* monoclinic PtTlO3 (C2/m): DFT-HSE06 computed band gap 2.66 eV